Computed values

When Cd9In14GeS32 in R3m is calculated with r²SCAN, the unit-cell volume (hexagonal axes, 168 atoms) is 3881 Å³.